compound & space group & system & experimental value & theory & result \\
\hline
InNiBi & F4̄3m, #216 & (110) surface, slab thickness = 4.5 Å & - & PBEsol+DMFT & electronic heat capacity coefficient γ 3.600 mJ/(mol K²) \\
HfFe₂B₂ & I4/mmm, #139 & (001) plane strained biaxially by +0.75% & - & PBEsol+DMFT & electronic heat capacity coefficient γ 27.675 mJ/(mol K²) \\
NbIr₅ & Cmmm, #65 & - & - & r2SCAN meta-GGA & energy above hull 40 meV/atom; cohesive energy 7.43 eV/atom; states at Fermi level 0.57 per eV per atom; unenhanced Sommerfeld coefficient 8.04 mJ/(mol K²); density 19.9 g/cm³; formation energy with spin-orbit coupling -0.414 eV/atom \\
Y2CuGa5 & I4mm & - & - & r2SCAN meta-GGA & energy above hull 144 meV/atom; cohesive energy 3.78 eV/atom; states at Fermi level 0.23 per eV per atom; unenhanced Sommerfeld coefficient 4.32 mJ/(mol K²); density 6.42 g/cm³ \\
orthorhombic Sb₂S₃ & - & - & heat capacity = 28.65 cal/(mol K) (black, 298 K) & r2SCAN+rVV10 & isochoric heat capacity (50 K) 41.0 J/(mol K); isochoric heat capacity (100 K) 77.5 J/(mol K); isochoric heat capacity (200 K) 107.5 J/(mol K); isochoric heat capacity (298 K) 116.5 J/(mol K); isochoric heat capacity (600 K) 122.5 J/(mol K); isochoric heat capacity (1000 K) 124.0 J/(mol K) \\
GdNiSb & F4̄3m, #216 & - & - & r2SCAN meta-GGA & vibrational entropy (50 K) 11.7 J/(mol K); vibrational entropy (100 K) 40.5 J/(mol K); vibrational entropy (200 K) 84.6 J/(mol K); vibrational entropy (298 K) 112.8 J/(mol K); vibrational entropy (600 K) 164.1 J/(mol K); vibrational entropy (1000 K) 202.2 J/(mol K) \\
RhGa₅ & Cmcm, #63 & - & - & r2SCAN meta-GGA & energy above hull 40 meV/atom; cohesive energy 3.55 eV/atom; states at Fermi level 0.36 per eV per atom; unenhanced Sommerfeld coefficient 5.04 mJ/(mol K²); density 7.29 g/cm³ \\
RhCo₈ & I4/mmm, #139 & - & - & PBEsol+DMFT & electronic heat capacity coefficient γ 98.10 mJ/(mol K²) \\
Ru₂VGa & Fm3̄m, #225 & - & - & r2SCAN meta-GGA & energy above hull 0.0 meV/atom; cohesive energy 5.58 eV/atom; states at Fermi level 0.13 per eV per atom; unenhanced Sommerfeld coefficient 1.24 mJ/(mol K²); density 10.06 g/cm³ \\
NbPtSSe3 & P3m1 & - & - & PBEsol+DMFT & electronic heat capacity coefficient γ 8.400 mJ/(mol K²) \\
NiMnTeS & R3m, #160 & - & - & r2SCAN+rVV10 & isochoric heat capacity (50 K) 30.0 J/(mol K); isochoric heat capacity (100 K) 60.8 J/(mol K); isochoric heat capacity (200 K) 85.6 J/(mol K); isochoric heat capacity (298 K) 92.8 J/(mol K); isochoric heat capacity (600 K) 98.0 J/(mol K); isochoric heat capacity (1000 K) 99.2 J/(mol K) \\
AlInN2 & Pmc21 & - & - & r2SCAN meta-GGA & lowest optical phonon at the zone centre (negative if imaginary) 98.56 cm⁻¹; mean linear thermal expansion coefficient at 300 K 3.487 10⁻⁶/K; mean Grüneisen parameter at 300 K 0.806; heat capacity at constant pressure at 300 K 69.28 J/(mol K); entropy at 298.15 K 63.60 J/(mol K) \\
Cs₂MnF₅ & P4/mmm, #123 & - & - & r2SCAN+U & vibrational entropy (50 K) 46.4 J/(mol K); vibrational entropy (100 K) 107.2 J/(mol K); vibrational entropy (200 K) 202.4 J/(mol K); vibrational entropy (298 K) 269.6 J/(mol K); vibrational entropy (600 K) 400.0 J/(mol K); vibrational entropy (1000 K) 499.2 J/(mol K) \\
Cu2HgSiSe3S & Cm & - & - & r2SCAN meta-GGA & vibrational entropy (50 K) 50.4 J/(mol K); vibrational entropy (100 K) 119.2 J/(mol K); vibrational entropy (200 K) 224.0 J/(mol K); vibrational entropy (298 K) 295.2 J/(mol K); vibrational entropy (600 K) 428.8 J/(mol K); vibrational entropy (1000 K) 529.6 J/(mol K) \\
NbWMo₁₄ & P4/mmm, #123 & - & - & r2SCAN meta-GGA & energy above hull 1 meV/atom; cohesive energy 5.85 eV/atom; states at Fermi level 0.45 per eV per atom; unenhanced Sommerfeld coefficient 17.1 mJ/(mol K²); density 10.65 g/cm³; formation energy with spin-orbit coupling -0.024 eV/atom \\
K3AgAu2Cl9 & P-3m1 & - & - & r2SCAN+rVV10 & energy above hull 42 meV/atom; cohesive energy 2.92 eV/atom; states at Fermi level 0.15 per eV per atom; unenhanced Sommerfeld coefficient 5.4 mJ/(mol K²); density 4.06 g/cm³; formation energy with spin-orbit coupling -1.234 eV/atom \\
La₅YAg₄ & P4/mmm, #123 & - & - & r2SCAN meta-GGA & energy above hull 27 meV/atom; cohesive energy 3.72 eV/atom; states at Fermi level 0.92 per eV per atom; unenhanced Sommerfeld coefficient 21.7 mJ/(mol K²); density 6.84 g/cm³ \\
V2S3 & R-3c & at 2 GPa & - & PBEsol+DMFT & electronic heat capacity coefficient γ 6.030 mJ/(mol K²) \\
Ti₂Ni₂GeSb & I4̄2d, #122 & - & - & r2SCAN meta-GGA & energy above hull 39 meV/atom; cohesive energy 4.82 eV/atom; states at Fermi level 0.55 per eV per atom; unenhanced Sommerfeld coefficient 7.74 mJ/(mol K²); density 7.05 g/cm³; formation energy with spin-orbit coupling -0.639 eV/atom \\
La2IrGa3 & Cm & - & - & r2SCAN meta-GGA & energy above hull 69 meV/atom; cohesive energy 4.68 eV/atom; states at Fermi level 0.59 per eV per atom; unenhanced Sommerfeld coefficient 8.34 mJ/(mol K²); density 8.35 g/cm³; formation energy with spin-orbit coupling -0.766 eV/atom \\
U₂NpPuS₄ & P1̄, #2 & - & - & r2SCAN meta-GGA & energy above hull 3 meV/atom; cohesive energy 5.73 eV/atom; states at Fermi level 0.44 per eV per atom; unenhanced Sommerfeld coefficient 8.32 mJ/(mol K²); density 10.19 g/cm³; formation energy with spin-orbit coupling -1.896 eV/atom \\
LaMn₂Ge₂ & I4/mmm, #139 & - & - & r2SCAN meta-GGA & electrons part of heat capacity 1.5 J/(mol K) \\
V₃S₄ & P6₃/m, #176 & - & - & r2SCAN meta-GGA & isochoric heat capacity (50 K) 22.4 J/(mol K); isochoric heat capacity (100 K) 72.1 J/(mol K); isochoric heat capacity (200 K) 132.3 J/(mol K); isochoric heat capacity (298 K) 153.3 J/(mol K); isochoric heat capacity (600 K) 168.7 J/(mol K); isochoric heat capacity (1000 K) 172.2 J/(mol K) \\
Ba₂ZnGa₄Ge₃ & P4̄m2, #115 & - & - & r2SCAN meta-GGA & energy above hull 70 meV/atom; cohesive energy 3.27 eV/atom; states at Fermi level 0.26 per eV per atom; unenhanced Sommerfeld coefficient 6.2 mJ/(mol K²); density 6.14 g/cm³ \\